{"compound": "TiWMoIr", "space_group": "F-43m", "method": "LDA", "volume of the conventional unit cell [Å³]": 235.6, "number of formula units Z": 4}
{"compound": "Y4N2S2Se", "space_group": "C2/m", "method": "PBEsol", "volume of the conventional unit cell (18 atoms) [Å³]": 381.0}
{"compound": "Ti3Al5", "space_group": "Pmmm", "method": "PBEsol", "volume of the conventional unit cell [Å³]": 125.1, "number of atoms in the cell": 8}
{"compound": "C2Ge5Si5", "space_group": "P3m1", "method": "PBE", "volume of the conventional unit cell [Å³]": 221.1, "number of atoms in the cell": 12}
{"compound": "Pb2SeTe", "space_group": "R-3m", "method": "PBEsol", "volume of the conventional unit cell (hexagonal axes) [Å³]": 368.5, "number of formula units Z": 3, "volume per atom [Å³]": 30.71}
{"compound": "TiSiAs", "space_group": "P4/nmm", "method": "r²SCAN+rVV10", "volume of the conventional unit cell [Å³]": 93.60, "number of atoms in the cell": 6}
{"compound": "HfRuN2", "space_group": "P3m1", "method": "RPBE", "volume of the conventional unit cell [Å³]": 48.20, "number of formula units Z": 1}
{"compound": "orthorhombic perovskite BTO", "method": "PBEsol", "volume of the conventional unit cell (10 atoms) [Å³]": 127.8}